Calculated properties

[r2SCAN+U] KMg4Mn6O15 (Im-3m, No. 229): distance to the convex hull = 0.0 meV/atom, total DOS at the Fermi energy = 0.04 per eV per atom, Sommerfeld parameter γ from the bare DOS at E_F = 2.9 mJ/(mol K²), ρ_calc = 4.14 g/cm^3
[r2SCAN+U+rVV10] NaV3Br8 (R-3m, No. 166): distance to the convex hull = 21 meV/atom, total DOS at the Fermi energy = 0.34 per eV per atom, Sommerfeld parameter γ from the bare DOS at E_F = 9.6 mJ/(mol K²), ρ_calc = 4.28 g/cm^3